{"formula": "double perovskite La2NiRuO6", "xc": "r²SCAN+U", "shear modulus [GPa]": 53.1, "Young's modulus [GPa]": 144, "Poisson ratio": 0.36, "density [g/cm³]": 7.19, "hydrostatic bulk modulus [GPa]": 164, "universal anisotropy index": 0.49}
{"formula": "Ni2PtSn4", "sg": "C2/m", "xc": "r²SCAN+rVV10", "shear modulus [GPa]": 55, "Young's modulus [GPa]": 144}
{"formula": "NiPtO3", "sg": "P2_1/c", "xc": "r²SCAN+U", "shear modulus [GPa]": 97, "Young's modulus [GPa]": 253}
{"formula": "YAg6F12", "sg": "R-3", "xc": "DFT-r2SCAN", "shear modulus [GPa]": 12.6, "Young's modulus [GPa]": 35.5, "Poisson ratio": 0.40, "density [g/cm³]": 5.52, "hydrostatic bulk modulus [GPa]": 58.6, "universal anisotropy index": 0.40}
{"formula": "BaSrAu2As2", "sg": "Pnnm", "xc": "r²SCAN+rVV10", "shear modulus [GPa]": 37, "Young's modulus [GPa]": 92}
{"formula": "G-phase Zr6Co16Ge7", "xc": "DFT-r2SCAN", "shear modulus [GPa]": 102, "Young's modulus [GPa]": 256, "Poisson ratio": 0.26, "density [g/cm³]": 8.56, "hydrostatic bulk modulus [GPa]": 175, "universal anisotropy index": 0.01}
{"formula": "C24H24CoN6O4", "sg": "P-1", "xc": "r²SCAN+rVV10", "shear modulus [GPa]": 9.1, "Young's modulus [GPa]": 23.8, "Poisson ratio": 0.31, "density [g/cm³]": 1.69, "hydrostatic bulk modulus [GPa]": 15.8, "universal anisotropy index": 5.1}
{"formula": "TiV3O8", "sg": "P1", "xc": "r²SCAN+U", "shear modulus [GPa]": 61.9, "Young's modulus [GPa]": 166, "Poisson ratio": 0.34, "density [g/cm³]": 3.92, "hydrostatic bulk modulus [GPa]": 167, "universal anisotropy index": 0.24}
{"formula": "ZrNiIrAl", "sg": "F-43m", "xc": "DFT-r2SCAN", "shear modulus [GPa]": 66.8, "Young's modulus [GPa]": 180, "Poisson ratio": 0.34, "density [g/cm³]": 10.1, "hydrostatic bulk modulus [GPa]": 192, "universal anisotropy index": 0.83}
{"formula": "RuAsTe", "sg": "P2_1/c", "xc": "DFT-r2SCAN", "shear modulus [GPa]": 93, "Young's modulus [GPa]": 225}
{"formula": "SrCa2O3", "sg": "P-3m1", "xc": "DFT-r2SCAN", "shear modulus [GPa]": 71.9, "Young's modulus [GPa]": 176, "Poisson ratio": 0.23, "density [g/cm³]": 4.02, "hydrostatic bulk modulus [GPa]": 108, "universal anisotropy index": 0.01}
{"formula": "Zn16Hf15VO48", "sg": "P1", "xc": "DFT-r2SCAN", "shear modulus [GPa]": 77, "Young's modulus [GPa]": 204}
{"formula": "PdVSe4", "sg": "Cm", "xc": "r²SCAN+rVV10", "shear modulus [GPa]": 17.0, "Young's modulus [GPa]": 44.3, "Poisson ratio": 0.30, "density [g/cm³]": 6.14, "hydrostatic bulk modulus [GPa]": 31.6, "universal anisotropy index": 4.9}
{"formula": "Sc2Ni3B6", "sg": "Cmmm", "xc": "DFT-r2SCAN", "shear modulus [GPa]": 149, "Young's modulus [GPa]": 363, "Poisson ratio": 0.22, "density [g/cm³]": 5.21, "hydrostatic bulk modulus [GPa]": 213, "universal anisotropy index": 0.06}
{"formula": "Sc6As2PSe3", "sg": "C2/m", "xc": "DFT-r2SCAN", "shear modulus [GPa]": 60.5, "Young's modulus [GPa]": 148, "Poisson ratio": 0.22, "density [g/cm³]": 4.71, "hydrostatic bulk modulus [GPa]": 89.6, "universal anisotropy index": 0.38}
{"formula": "Ti2PdAl", "sg": "P4/mmm", "xc": "DFT-r2SCAN", "shear modulus [GPa]": 48.2, "Young's modulus [GPa]": 129, "Poisson ratio": 0.34, "density [g/cm³]": 6.04, "hydrostatic bulk modulus [GPa]": 138, "universal anisotropy index": 4.5}
{"formula": "NaLiB2N2H10", "sg": "P-1", "xc": "DFT-r2SCAN", "shear modulus [GPa]": 6.2, "Young's modulus [GPa]": 16.4, "Poisson ratio": 0.33, "density [g/cm³]": 1.07, "hydrostatic bulk modulus [GPa]": 14.8, "universal anisotropy index": 3.9}
{"formula": "AgHg2GaSe4", "sg": "I-4", "xc": "r²SCAN+rVV10", "shear modulus [GPa]": 14, "Young's modulus [GPa]": 38}
{"formula": "YNi3Ga4", "sg": "P4/mmm", "xc": "DFT-r2SCAN", "shear modulus [GPa]": 38.8, "Young's modulus [GPa]": 105, "Poisson ratio": 0.36, "density [g/cm³]": 7.26, "hydrostatic bulk modulus [GPa]": 121, "universal anisotropy index": 0.39}
{"formula": "Sr2Mg2As3", "sg": "C2/m", "xc": "r²SCAN+rVV10", "shear modulus [GPa]": 35.8, "Young's modulus [GPa]": 86.9, "Poisson ratio": 0.21, "density [g/cm³]": 4.14, "hydrostatic bulk modulus [GPa]": 50.4, "universal anisotropy index": 0.11}
{"formula": "CaC12", "sg": "P6/mmm", "xc": "r²SCAN+rVV10", "shear modulus [GPa]": 104, "Young's modulus [GPa]": 254, "Poisson ratio": 0.22, "density [g/cm³]": 2.48, "hydrostatic bulk modulus [GPa]": 64.2, "universal anisotropy index": 75}
{"formula": "Ag2InSbS4", "sg": "Pmn2_1", "xc": "r²SCAN+rVV10", "shear modulus [GPa]": 14.2, "Young's modulus [GPa]": 38.4, "Poisson ratio": 0.36, "density [g/cm³]": 5.05, "hydrostatic bulk modulus [GPa]": 39.2, "universal anisotropy index": 1.9}
{"formula": "K2Na2VMo3O12", "sg": "Cc", "xc": "DFT-r2SCAN", "shear modulus [GPa]": 26, "Young's modulus [GPa]": 67}
{"formula": "TbNiSn", "sg": "Pnma", "xc": "DFT-r2SCAN", "shear modulus [GPa]": 45.8, "Young's modulus [GPa]": 119, "Poisson ratio": 0.30, "density [g/cm³]": 9.17, "hydrostatic bulk modulus [GPa]": 96.0, "universal anisotropy index": 0.45}